Computed values

alpha-Zr2N2S was studied in DFT-PBEsol, where its E_f equals -1.85 eV per atom.
Within DFT-r2SCAN, RbCuTiTe3 (space group C2221) is found to have an E_f of -0.81 eV per atom.
tetragonal BaTlInGa2 (space group I-4m2) was studied in DFT-PBEsol, where its E_f equals -0.39 eV per atom.
tetragonal VCr2P (space group I-4) was studied in DFT-PBE, where its E_f equals -0.45 eV per atom.
HfRhGa (space group P-62m) was studied in DFT-r2SCAN, where its E_f equals -0.87 eV per atom.
Within vdW-DF-cx, Heusler LiNi2Sn is found to have an E_f of -0.21 eV per atom.
triclinic Li3CaSiN3 (space group P-1) was studied in DFT-r2SCAN, where its E_f equals -1.04 eV per atom.
hexagonal CsGeBi (space group P6_3mc) was studied in r²SCAN+rVV10, where its E_f equals -0.25 eV per atom.
rhombohedral Mn2AlIrO6 (space group R3) was studied in r²SCAN+U, where its E_f equals -2.01 eV per atom.
Within r²SCAN+rVV10, tetragonal Cs2BaCl4 (space group I-42d) is found to have an E_f of -2.60 eV per atom.
Within r²SCAN+rVV10, tetragonal CaIn4I6 (space group P4/mnc) is found to have an E_f of -0.86 eV per atom.
orthorhombic ZrTi3Be2B2 (space group Pmm2) was studied in DFT-r2SCAN, where its E_f equals -0.42 eV per atom.